formula	symmetry	method	result
LaAu2Al4Ge	P4/nmm	DFT (r2SCAN)	Al 3p orbital occupancy per atom 2.2; barycentre of the filled part of the Al 3p band referenced to the Fermi energy -4.09 eV; Ge 4s orbital occupancy per atom 1.3; barycentre of the filled part of the Ge 4s band referenced to the Fermi energy -9.23 eV; Ge 4p orbital occupancy per atom 3.1; barycentre of the filled part of the Ge 4p band referenced to the Fermi energy -3.45 eV
C10H18FN7STe	P-1	r²SCAN+rVV10	F 2p orbital occupancy per atom 5.7; F 2p-band center vs. VBM (occupied states) -2.59 eV
Cs3ZnMn2Cl9	R3m	r²SCAN+U+rVV10	Cl 3p orbital occupancy per atom 5.7; Cl 3p-band center vs. VBM (occupied states) -2.15 eV
Pd9PtSn2	P4/mmm	DFT (r2SCAN)	Sn 5p orbital occupancy per atom 2.4; barycentre of the filled part of the Sn 5p band referenced to the Fermi energy -4.34 eV
La7Bi2SbN2	I4/mmm	r²SCAN+rVV10	Bi 6p orbital occupancy per atom 3.8; barycentre of the filled part of the Bi 6p band referenced to the Fermi energy -2.54 eV; Sb 5s orbital occupancy per atom 1.5; barycentre of the filled part of the Sb 5s band referenced to the Fermi energy -9.63 eV; Sb 5p orbital occupancy per atom 3.5; barycentre of the filled part of the Sb 5p band referenced to the Fermi energy -3.00 eV
HfMn4B2	Cmmm	DFT (r2SCAN)	Hf 5d orbital occupancy per atom 3.0; barycentre of the filled part of the Hf 5d band referenced to the Fermi energy -3.29 eV; Mn 3d orbital occupancy per atom 5.7; barycentre of the filled part of the Mn 3d band referenced to the Fermi energy -2.86 eV; B 2p orbital occupancy per atom 2.8; barycentre of the filled part of the B 2p band referenced to the Fermi energy -3.81 eV
KLiZrCl6	P-31c	r²SCAN+rVV10	K 3p orbital occupancy per atom 6.0; K 3p-band center vs. VBM (occupied states) -10.84 eV; Zr 4d orbital occupancy per atom 2.3; Cl 3p orbital occupancy per atom 5.5; Cl 3p-band center vs. VBM (occupied states) -1.12 eV
Au3Si	Pmmn	DFT (r2SCAN)	Au 5d orbital occupancy per atom 9.6; barycentre of the filled part of the Au 5d band referenced to the Fermi energy -4.96 eV; Si 3p orbital occupancy per atom 2.9; barycentre of the filled part of the Si 3p band referenced to the Fermi energy -4.68 eV
Rb4CdSi2O7	P-1	DFT (r2SCAN)	O 2p orbital occupancy per atom 5.2; O 2p-band center vs. VBM (occupied states) -2.21 eV
ScPt2Ge	Cmcm	DFT (r2SCAN)	Ge 4p orbital occupancy per atom 3.0; barycentre of the filled part of the Ge 4p band referenced to the Fermi energy -4.59 eV
TlIBr4	C2/c	r²SCAN+rVV10	Tl 6s orbital occupancy per atom 1.2; Tl 6s-band center vs. VBM (occupied states) -6.04 eV; Tl 6p orbital occupancy per atom 1.4; I 5p orbital occupancy per atom 4.8; I 5p-band center vs. VBM (occupied states) -1.45 eV; Br 4p orbital occupancy per atom 5.2
Ti2Ni2Cu2GaAl	P-4m2	DFT (r2SCAN)	Ga 4s orbital occupancy per atom 1.2; barycentre of the filled part of the Ga 4s band referenced to the Fermi energy -7.53 eV; Ga 4p orbital occupancy per atom 2.9; barycentre of the filled part of the Ga 4p band referenced to the Fermi energy -3.49 eV; Al 3p orbital occupancy per atom 2.8; barycentre of the filled part of the Al 3p band referenced to the Fermi energy -3.42 eV
Mn23B2C4	Imm2	DFT (r2SCAN)	Mn 3d orbital occupancy per atom 5.7; barycentre of the filled part of the Mn 3d band referenced to the Fermi energy -2.84 eV; B 2p orbital occupancy per atom 2.9; barycentre of the filled part of the B 2p band referenced to the Fermi energy -4.09 eV; C 2p orbital occupancy per atom 3.6; barycentre of the filled part of the C 2p band referenced to the Fermi energy -5.15 eV
SrIn3Sn	Cmcm	DFT (r2SCAN)	In 5s orbital occupancy per atom 1.2; barycentre of the filled part of the In 5s band referenced to the Fermi energy -5.71 eV; In 5p orbital occupancy per atom 2.2; barycentre of the filled part of the In 5p band referenced to the Fermi energy -3.30 eV; Sn 5s orbital occupancy per atom 1.4; barycentre of the filled part of the Sn 5s band referenced to the Fermi energy -7.74 eV
SrPt2SnBi	P21/m	r²SCAN+rVV10	Bi 6s orbital occupancy per atom 1.8; barycentre of the filled part of the Bi 6s band referenced to the Fermi energy -11.24 eV; Bi 6p orbital occupancy per atom 3.4; barycentre of the filled part of the Bi 6p band referenced to the Fermi energy -3.50 eV
BaBO2(OH)	P21/c	DFT (r2SCAN)	O 2p orbital occupancy per atom 5.1; O 2p-band center vs. VBM (occupied states) -2.52 eV
Mg5Rh2Ag	Pbam	DFT (r2SCAN)	Rh 4d orbital occupancy per atom 9.0; barycentre of the filled part of the Rh 4d band referenced to the Fermi energy -1.98 eV; Ag 4d orbital occupancy per atom 9.9; barycentre of the filled part of the Ag 4d band referenced to the Fermi energy -5.76 eV
BeTe	R-3m	r²SCAN+rVV10	Te 5s orbital occupancy per atom 1.5; Te 5s-band center vs. VBM (occupied states) -11.06 eV; Te 5p orbital occupancy per atom 4.1; Te 5p-band center vs. VBM (occupied states) -2.86 eV
SrLa4Au5	P4/mmm	DFT (r2SCAN)	La 5d orbital occupancy per atom 2.2; barycentre of the filled part of the La 5d band referenced to the Fermi energy -2.42 eV; La 4f orbital occupancy per atom 0.2; barycentre of the filled part of the La 4f band referenced to the Fermi energy -2.14 eV; Au 5d orbital occupancy per atom 9.6; barycentre of the filled part of the Au 5d band referenced to the Fermi energy -4.80 eV
Ca2GeAs2	P21/c	DFT (r2SCAN)	Ge 4s orbital occupancy per atom 1.4; Ge 4s-band center vs. VBM (occupied states) -8.92 eV; Ge 4p orbital occupancy per atom 2.8; As 4s orbital occupancy per atom 1.7; As 4s-band center vs. VBM (occupied states) -10.20 eV; As 4p orbital occupancy per atom 4.4
ZnTiSiO5	Cc	DFT (r2SCAN)	O 2p orbital occupancy per atom 5.1; O 2p-band center vs. VBM (occupied states) -2.56 eV
K2Nd2PaSe6	C2/m	r²SCAN+rVV10	Se 4p orbital occupancy per atom 4.7; Se 4p-band center vs. VBM (occupied states) -2.98 eV
VRuBi	P4/nmm	r²SCAN+rVV10	V 3d orbital occupancy per atom 3.8; barycentre of the filled part of the V 3d band referenced to the Fermi energy -2.31 eV; Ru 4d orbital occupancy per atom 7.4; barycentre of the filled part of the Ru 4d band referenced to the Fermi energy -3.05 eV; Bi 6s orbital occupancy per atom 1.8; barycentre of the filled part of the Bi 6s band referenced to the Fermi energy -11.31 eV
SrPt4B4	I4/m	DFT (r2SCAN)	Pt 5d orbital occupancy per atom 8.8; barycentre of the filled part of the Pt 5d band referenced to the Fermi energy -4.76 eV; B 2p orbital occupancy per atom 2.5; barycentre of the filled part of the B 2p band referenced to the Fermi energy -5.07 eV
ZnIn2O4	Pnma	DFT (r2SCAN)	O 2p orbital occupancy per atom 5.0; O 2p-band center vs. VBM (occupied states) -2.51 eV
SrLaCuSi3	Fmmm	DFT (r2SCAN)	Si 3p orbital occupancy per atom 3.2; barycentre of the filled part of the Si 3p band referenced to the Fermi energy -2.86 eV
Ba2YTaO6	Fm-3m	DFT (r2SCAN)	Ba 5p orbital occupancy per atom 5.9; Ba 5p-band center vs. VBM (occupied states) -10.81 eV; Y 4d orbital occupancy per atom 1.3; Y 4d-band center vs. VBM (occupied states) -2.40 eV; Ta 5d orbital occupancy per atom 2.4; Ta 5d-band center vs. VBM (occupied states) -3.18 eV
Mg2Au3Ga2	C2/m	DFT (r2SCAN)	Au 5d orbital occupancy per atom 9.7; barycentre of the filled part of the Au 5d band referenced to the Fermi energy -5.21 eV; Ga 4s orbital occupancy per atom 1.5; barycentre of the filled part of the Ga 4s band referenced to the Fermi energy -6.27 eV; Ga 4p orbital occupancy per atom 2.6; barycentre of the filled part of the Ga 4p band referenced to the Fermi energy -3.60 eV
LaAuGa2	Cmcm	DFT (r2SCAN)	La 5d orbital occupancy per atom 2.0; barycentre of the filled part of the La 5d band referenced to the Fermi energy -2.22 eV; La 4f orbital occupancy per atom 0.1; barycentre of the filled part of the La 4f band referenced to the Fermi energy -1.71 eV; Au 5d orbital occupancy per atom 9.4; barycentre of the filled part of the Au 5d band referenced to the Fermi energy -5.31 eV
Zn2MnWO6	P21/c	r²SCAN+U	O 2p orbital occupancy per atom 5.1; O 2p-band center vs. VBM (occupied states) -3.97 eV
MgTaF6	C2/m	DFT (r2SCAN)	Ta 5d orbital occupancy per atom 2.4; Ta 5d-band center vs. VBM (occupied states) -6.15 eV; F 2p orbital occupancy per atom 5.6; F 2p-band center vs. VBM (occupied states) -7.52 eV
Ti3NbAu2C2	P3m1	DFT (r2SCAN)	C 2p orbital occupancy per atom 3.3; barycentre of the filled part of the C 2p band referenced to the Fermi energy -3.72 eV